Formula	Space group	Functional	Result
Mn2RhS6	C2/m	r2SCAN+rVV10	mean Bader basin volume (Mn) 8.9 Å³; mean Bader basin volume (Rh) 13.4 Å³; mean Bader basin volume (S) 22.0 Å³
CaGa	I4/mmm	r2SCAN	mean Bader basin volume (Ca) 15.3 Å³; mean Bader basin volume (Ga) 32.7 Å³
(I$_2$)(AsF$_6$)	C2/m	r2SCAN+rVV10	mean Bader basin volume (As) 5.0 Å³; mean Bader basin volume (I) 36.0 Å³; mean Bader basin volume (F) 15.3 Å³
C$_7$H$_9$NO	Pc	r2SCAN+rVV10	mean Bader basin volume (C) 10.1 Å³; mean Bader basin volume (H) 5.4 Å³; mean Bader basin volume (O) 15.8 Å³; mean Bader basin volume (N) 14.9 Å³